Simulation summary

RaSr2Ca [P4/mmm] was studied in PBEsol with the coupling to phonons, where its linear specific heat coefficient equals 10.15 mJ/(mol K²). Within r²SCAN, SrCa2(O2)3 [C2] is found to have a calculated density of 3.59 g cm⁻³, a formation energy ΔE_cp relative to the most competing phases of 25 meV per atom and a crystal binding energy relative to isolated atoms of 4.67 eV/atom. Within r²SCAN, Mo2Ga2C [P-3m1] is found to have an enthalpy of formation of 0.0 eV/atom. Within r²SCAN, SmTlPb2 [I4/mmm] is found to have a cell volume per atom of 29 A^3/atom.